Computed values

| Crystal | Symmetry | Method | Remark | Net moment per formula unit [μB] |
|---|---|---|---|---|
| ZrVSnSe6 | P3m1 | MGGAC | another spin order may be lower | 1.03 |
| Mn2Co3Al | Cmmm | HSEsol | - | 11.56 |